Calculated properties

Within HSE06, In$_{4}$C$_{2}$SSe [No. 82] is found to have a volume of the conventional unit cell of 340.4 Å³ and a number of formula units Z of 2. Within PET-MAD-S 1.6 (machine-learned potential), FrGaO$_{2}$ [No. 122] is found to have a volume of the conventional unit cell of 300.8 Å³ and a number of atoms in the cell of 16. Sc$_{3}$AsS$_{2}$ [No. 12] was studied in PBEsol, where its volume of the conventional unit cell equals 215.4 Å³, its number of atoms in the cell equals 12 and its volume per atom equals 17.95 Å³. Within r2SCAN, LaRu$_{3}$Si$_{2}$ [No. 191] is found to have a volume of the conventional unit cell of 100.0 Å³ and a number of atoms in the cell of 6. Li$_{2}$CdPb [No. 225] was studied in PBEsol, where its volume of the conventional unit cell (Z = 4) equals 305.7 Å³. Nb$_{2}$OsB$_{2}$ [No. 127] was studied in r2SCAN, where its volume of the conventional unit cell (10 atoms) equals 119.6 Å³ and its volume per atom equals 11.96 Å³. RbVMoCl$_{6}$ [No. 149] was studied in r2SCAN+U+rVV10, where its volume of the conventional unit cell equals 258.5 Å³ and its number of atoms in the cell equals 9. Within r2SCAN+rVV10, Na2AgPaSe4 [P2/m] is found to have a volume of the conventional unit cell (Z = 1) of 195.4 Å³. Ca2PbN2 [No. 135] was studied in r2SCAN, where its volume of the conventional unit cell equals 714.4 Å³ and its number of atoms in the cell equals 40. Ga$_{3}$AlP$_{3}$Sb [No. 38] was studied in GFN1-xTB (tight binding), where its volume of the conventional unit cell (16 atoms) equals 373.6 Å³. Within r2SCAN, CuBSeS [No. 24] is found to have a volume of the conventional unit cell (Z = 4) of 246.6 Å³. Ga$_{3}$AlAs$_{4}$ [No. 38] was studied in HISS, where its volume of the conventional unit cell equals 359.9 Å³ and its number of formula units Z equals 2. CaNiO$_{3}$ [No. 167] was studied in r2SCAN, where its volume of the conventional unit cell (hexagonal axes) equals 301.2 Å³ and its number of atoms in the cell equals 30. Within PBEsol, In$_{2}$Ga$_{2}$AsN$_{3}$ [No. 42] is found to have a volume of the conventional unit cell of 504.1 Å³ and a number of atoms in the cell of 32. GeI$_{2}$ [No. 164] was studied in r2SCAN+rVV10, where its volume of the conventional unit cell (9 atoms) equals 320.4 Å³. Within r2SCAN, Ba$_{2}$SrFeS$_{6}$ [No. 87] is found to have a volume of the conventional unit cell of 511.5 Å³ and a number of formula units Z of 2. Within HSE06, CaLa$_{2}$AgAu$_{5}$ [No. 38] is found to have a volume of the conventional unit cell of 437.2 Å³ and a number of atoms in the cell of 18. La$_{4}$Si$_{3}$GeO$_{14}$ [No. 6] was studied in MACE-MPA-0 (machine-learned potential), where its volume of the conventional unit cell equals 338.0 Å³, its number of atoms in the cell equals 22 and its volume per atom equals 15.36 Å³. Within r2SCAN, Ag4Au4In3 [Immm] is found to have a volume of the conventional unit cell (Z = 2) of 414.9 Å³. Rb2HgCdF6 [I4/m] was studied in r2SCAN, where its volume of the conventional unit cell equals 353.4 Å³ and its number of formula units Z equals 2. Within rMS-RPBEl, Ru2IrO6 [P-3m1] is found to have a volume of the conventional unit cell (Z = 1) of 86.48 Å³ and a volume per atom of 9.609 Å³. Within r2SCAN+SOC, Zr$_{2}$Sn [No. 62] is found to have a volume of the conventional unit cell of 268.0 Å³ and a number of atoms in the cell of 12. ScRhPtAu [No. 47] was studied in PBEsol, where its volume of the conventional unit cell (Z = 1) equals 62.46 Å³ and its volume per atom equals 15.62 Å³. Cd$_{5}$ZnSeS$_{3}$Te$_{2}$ [No. 8] was studied in Stillinger-Weber (force field), where its volume of the conventional unit cell (Z = 2) equals 654.7 Å³ and its volume per atom equals 27.28 Å³. Si$_{2}$I$_{3}$Br$_{2}$ [No. 2] was studied in r2SCAN+D4, where its volume of the conventional unit cell equals 550.2 Å³ and its number of formula units Z equals 2. Within r2SCAN, YPtGe [P63/mmc] is found to have a volume of the conventional unit cell (Z = 2) of 120.0 Å³. Within HSE06, HgZnS$_{2}$ [No. 160] is found to have a volume of the conventional unit cell (hexagonal axes) of 274.1 Å³ and a number of formula units Z of 3. Within OFR2, MnNi$_{5}$ [No. 187] (remark: doubtful) is found to have a volume of the conventional unit cell (Z = 1) of 63.05 Å³. USi3 [Pm-3m] was studied in PBEsol, where its volume of the conventional unit cell (Z = 1) equals 63.21 Å³. Within MACE-MPA-0 (machine-learned potential), BaSr$_{2}$CaPt [No. 123] is found to have a volume of the conventional unit cell (5 atoms) of 217.8 Å³. B$_{12}$PbGe [No. 123] was studied in PBE, where its volume of the conventional unit cell (14 atoms) equals 146.4 Å³. Within PBEsol, Hf$_{4}$TiC$_{5}$ [No. 71] is found to have a volume of the conventional unit cell (20 atoms) of 236.3 Å³ and a volume per atom of 11.81 Å³.